DFT results

DFT-r2SCAN predicts that TiV2C (Cmcm) has a cell volume per atom of 11.4 Å³ per atom.